Simulation summary

HSEsol+SOC gives MgHf2Zn in P4mm, no. 99 a volume of the unit cell (4 atoms) of 79.10 Å³ and a volume per atom of 19.77 Å³. r²SCAN gives YNi2 in P6/mmm a volume of the unit cell of 51.21 Å³ and a number of formula units Z of 1. r2SCAN+rVV10 gives PbLaFeSnO6 in Pc (remark: not the ground state) a volume of the unit cell (Z = 2) of 255.9 Å³. r2SCAN+SOC gives Ta4C3P in R-3m a volume of the unit cell (hexagonal axes, Z = 3) of 295.8 Å³. r2SCAN+rVV10 gives Ba2MnAuTe2F3 in C2/m, no. 12 a volume of the unit cell (Z = 4) of 890.6 Å³. mBEEF predicts that NaCuS in F-43m, no. 216 has a volume of the unit cell (12 atoms) of 211.4 Å³. PBEsol predicts that MgZnS2 in I-42d, no. 122 has a volume of the unit cell of 333.5 Å³ and a number of formula units Z of 4. PBE gives InTaC2 in P63mc, no. 186 a volume of the unit cell of 125.5 Å³ and a number of formula units Z of 2. MACE-MPA-0 (machine-learned potential) predicts that Ti2ZrGeO8 in I-42m, no. 121 has a volume of the unit cell (Z = 2) of 255.5 Å³. PBEsol+D3(BJ) predicts that KSe3Br in R3m, no. 160 has a volume of the unit cell (hexagonal axes, 15 atoms) of 459.6 Å³. r²SCAN predicts that Ni3SnN in Pm-3m has a volume of the unit cell (Z = 1) of 57.80 Å³. r²SCAN gives Nb2Cu2B in R-3m, no. 166 a volume of the unit cell (hexagonal axes, Z = 3) of 213.0 Å³ and a volume per atom of 14.20 Å³. PBEsol predicts that HfGe in Pnma, no. 62 has a volume of the unit cell of 142.5 Å³, a number of formula units Z of 4 and a volume per atom of 17.81 Å³. r²SCAN gives Cr3Si-type triniobium aluminide a volume of the unit cell (8 atoms) of 139.4 Å³. PBEsol gives Ca3Cd2As4 in C2/m a volume of the unit cell (Z = 2) of 418.6 Å³. PBEsol gives Ga5AlN6 in P31m, no. 157 a volume of the unit cell (12 atoms) of 134.5 Å³ and a volume per atom of 11.21 Å³. r²SCAN gives La3SbN2 in Cmcm, no. 63 a volume of the unit cell of 665.3 Å³ and a number of atoms in the cell of 24. MACE-MPA-0 (machine-learned potential) predicts that Zn4SSe2Te in P3m1, no. 156 has a volume of the unit cell of 194.2 Å³, a number of atoms in the cell of 8 and a volume per atom of 24.27 Å³. optB88-vdW predicts that rock-salt TiN in Fm-3m has a volume of the unit cell (8 atoms) of 76.53 Å³. HISS gives Pt3Si in I4/mcm, no. 140 a volume of the unit cell (Z = 4) of 231.0 Å³. PBEsol gives Rb5AgO2Te in P4/mmm, no. 123 a volume of the unit cell of 299.2 Å³, a number of formula units Z of 1 and a volume per atom of 33.24 Å³. PET-OMat-S (machine-learned potential) gives NbMoC2 in P-6, no. 174 a volume of the unit cell (12 atoms) of 132.7 Å³. r2SCAN+rVV10 predicts that α-gallium arsenate has a volume of the unit cell of 239.6 Å³ and a number of atoms in the cell of 18. r2SCAN+U predicts that CoInGaO4 in Imma, no. 74 has a volume of the unit cell (28 atoms) of 319.2 Å³ and a volume per atom of 11.40 Å³.